According to DFT-HSE06, TiV2MoO6 in R3, rhombohedral has a high-frequency dielectric constant ε_∞ of 7.72, a refraction index of 2.78, a birefringence of 0.044, a reflectivity below the band gap of 0.221 and an electronic polarizability α_e of 17.7 Å³ per formula unit.
According to DFT-HSE06, NiIn2GeO6 in R3, rhombohedral has a high-frequency dielectric constant ε_∞ of 4.17, a refraction index of 2.04, a birefringence of 0.051, a reflectivity below the band gap of 0.117 and an electronic polarizability α_e of 13.5 Å³ per formula unit.
As measured, NaCoF3 (Pnma) has a refractive index of 1.455 (at 589 nm). According to r2SCAN+U and HSE06, NaCoF3 in Pnma has a high-frequency dielectric constant ε_∞ of 2.18, an ionic permittivity of 5.35, a refraction index of 1.48, a birefringence of 0.004, a reflectivity below the band gap of 0.037 and an electronic polarizability α_e of 3.94 Å³ per formula unit.
According to DFT-HSE06, Co3(C4O4)2(OH)2 in C2/m, monoclinic has a high-frequency dielectric constant ε_∞ of 2.78, a refraction index of 1.67, a birefringence of 0.143, a reflectivity below the band gap of 0.062 and an electronic polarizability α_e of 29.1 Å³ per formula unit.
According to DFT-HSE06, cobalt cyanamide in P63/mmc, hexagonal has a high-frequency dielectric constant ε_∞ of 5.03, a refraction index of 2.24, a birefringence of 0.916, a reflectivity below the band gap of 0.147 and an electronic polarizability α_e of 5.57 Å³ per formula unit.
According to DFT-HSE06, AuAsS in Pca21, orthorhombic has a high-frequency dielectric constant ε_∞ of 13.0, a refraction index of 3.61, a birefringence of 1.304, a reflectivity below the band gap of 0.320 and an electronic polarizability α_e of 12.5 Å³ per formula unit.
According to r2SCAN and HSE06, AgTiTeO6 in C2/c, monoclinic has a high-frequency dielectric constant ε_∞ of 5.27, an ionic permittivity of 9.30, a refraction index of 2.30, a birefringence of 0.191, a reflectivity below the band gap of 0.155 and an electronic polarizability α_e of 15.7 Å³ per formula unit.
According to DFT-HSE06, SrAgTeF in P4/nmm, tetragonal has a high-frequency dielectric constant ε_∞ of 5.50, a refraction index of 2.35, a birefringence of 0.277, a reflectivity below the band gap of 0.162 and an electronic polarizability α_e of 13.0 Å³ per formula unit.
At the r2SCAN+U and HSE06 level, Mn2FeCr3O8 in R-3m shows a high-frequency dielectric constant ε_∞ of 4.66, an ionic permittivity of 6.18, a refraction index of 2.16, a birefringence of 0.022, a reflectivity below the band gap of 0.135 and an electronic polarizability α_e of 19.9 Å³ per formula unit.
According to DFT-HSE06, Ca3SnS4 in P4/mmm, tetragonal has a high-frequency dielectric constant ε_∞ of 8.40, a refraction index of 2.90, a birefringence of 0.739, a reflectivity below the band gap of 0.237 and an electronic polarizability α_e of 32.0 Å³ per formula unit.
According to DFT-HSE06, TiSnO4 in Cmmm, orthorhombic has a high-frequency dielectric constant ε_∞ of 4.76, a wavenumber of the lowest optical phonon at the Γ point of -106 cm⁻¹ and a highest zone-centre phonon wavenumber with the longitudinal-optical (LO) correction of 821 cm⁻¹.
At the r2SCAN and r2SCAN+rVV10 level, C5H9ErN2O8 in C2221 shows a high-frequency dielectric constant ε_∞ of 2.50, an ionic permittivity of 3.49, a refraction index of 1.58, a birefringence of 0.072, a reflectivity below the band gap of 0.051 and an electronic polarizability α_e of 19.8 Å³ per formula unit.
At the DFT-HSE06 level, Ag3Cu3P2S8 in P1, triclinic shows a high-frequency dielectric constant ε_∞ of 6.47, a refraction index of 2.54, a birefringence of 0.065, a reflectivity below the band gap of 0.190 and an electronic polarizability α_e of 47.3 Å³ per formula unit.
According to r2SCAN+rVV10 and HSE06, Pd2AuF6 in C2/m, monoclinic has a high-frequency dielectric constant ε_∞ of 3.46, an ionic permittivity of 1.35, a refraction index of 1.86, a birefringence of 0.382, a reflectivity below the band gap of 0.090 and an electronic polarizability α_e of 14.8 Å³ per formula unit.
According to HSE06, on the structure from r2SCAN+U, SrNi4O8 in R-3m has a high-frequency dielectric constant ε_∞ of 5.83.
At the DFT-HSE06 level, magnesium bisulfate in P21/c, monoclinic shows a high-frequency dielectric constant ε_∞ of 2.26, a refraction index of 1.50, a birefringence of 0.047, a reflectivity below the band gap of 0.040 and an electronic polarizability α_e of 10.3 Å³ per formula unit.
According to DFT-HSE06, zircon-type thulium orthovanadate has a high-frequency dielectric constant ε_∞ of 3.83, a refraction index of 1.96, a birefringence of 0.174, a reflectivity below the band gap of 0.105 and an electronic polarizability α_e of 8.88 Å³ per formula unit.
At the DFT-r2SCAN level, β-silver vanadium trioxide in Cm, monoclinic shows a high-frequency dielectric constant ε_∞ of 6.15, an ionic permittivity of 10.3, a refraction index of 2.48, a birefringence of 0.187, a reflectivity below the band gap of 0.181 and an electronic polarizability α_e of 9.40 Å³ per formula unit.
According to DFT-HSE06, Ba4SnP4 in P42/nmc, tetragonal has a high-frequency dielectric constant ε_∞ of 7.36, a refraction index of 2.71, a birefringence of 0.000, a reflectivity below the band gap of 0.213 and an electronic polarizability α_e of 47.9 Å³ per formula unit.
At the r2SCAN and r2SCAN+rVV10 level, LiH4IO6·H2O in P-1, triclinic shows a high-frequency dielectric constant ε_∞ of 2.75, an ionic permittivity of 3.47, a refraction index of 1.66, a birefringence of 0.086, a reflectivity below the band gap of 0.061 and an electronic polarizability α_e of 11.5 Å³ per formula unit.
At the DFT-HSE06 level, BaCa2F6 in C2/m, monoclinic shows a high-frequency dielectric constant ε_∞ of 1.92, a refraction index of 1.39, a birefringence of 0.020, a reflectivity below the band gap of 0.026 and an electronic polarizability α_e of 9.72 Å³ per formula unit.
At the DFT-HSE06 level, SnGeO4 in Cmmm, orthorhombic shows a high-frequency dielectric constant ε_∞ of 3.94, a refraction index of 1.99, a birefringence of 0.089, a reflectivity below the band gap of 0.109 and an electronic polarizability α_e of 7.57 Å³ per formula unit.
According to r2SCAN and r2SCAN+rVV10, Sr2SiSe4 in Ama2, orthorhombic has a high-frequency dielectric constant ε_∞ of 5.09, an ionic permittivity of 5.41, a refraction index of 2.26, a birefringence of 0.063, a reflectivity below the band gap of 0.149 and an electronic polarizability α_e of 27.2 Å³ per formula unit.
At the r2SCANh level, LaTiTaO6 in P312, trigonal shows a high-frequency dielectric constant ε_∞ of 4.30, a wavenumber of the lowest optical phonon at the Γ point of 29 cm⁻¹ and a highest zone-centre phonon wavenumber with the longitudinal-optical (LO) correction of 771 cm⁻¹.